DFT results

[SevenNet-l3i5 (machine-learned potential)] rock salt HfN, under uniaxial strain of +1% in the [001] direction: lowest zone-centre optic mode frequency (negative when imaginary) = 410.5 1/cm
[r²SCAN with the coupling to phonons] CaAlSi (space group #194): r2SCAN Sommerfeld coefficient = 3.99 mJ/(mol K²)
[PBEsol] ordered Sc0.5Al0.5N (space group #156), (0001) biaxial strain, ε = -3%: hole effective mass (harmonic mean over directions) = 2.037 m_e, VRH shear modulus G = 62.33 GPa, Hill-averaged Young's modulus = 168.1 GPa, elastic constant C11 = 295.5 GPa, elastic constant C12 = 137.5 GPa
[r2SCAN] GdC4 (space group #12): total magnetic moment per atom = 0.00 μ_B/atom